First-principles data

Within hybrid DFT (HSE06), BaCaMg [P4/nmm] is found to have a minimum optical phonon frequency ω_min at the Γ point (imaginary modes negative) of 39.91 cm⁻¹.

Within r2SCAN+rVV10 with HSE06 band edges, W vacancy in W3MoSe8 [P-6m2] (site 1a at 0 0 0) (remark: further charges may be stable) is found to have a 0–0 transition energy for electron capture starting from charge state 0 of 0.89 eV, a structural relaxation energy after a defect of charge 0 captures an electron of 0.08 eV, an emission peak energy for radiative electron capture in charge state 0 of 0.81 eV and a luminescence band width at 300 K for capture of an electron by the defect with charge 0 of 0.15 eV.